scheelite SrWO4 (I41/a) by HSE06 hybrid DFT => unit cell volume (Z = 4) 355.4 Å³, volume per atom 14.81 Å³
Na$_{3}$KI$_{4}$ (Cmmm, #65) by HSE06 hybrid DFT => cell volume V 590.6 Å³, number of formula units Z 2, volume per atom 36.91 Å³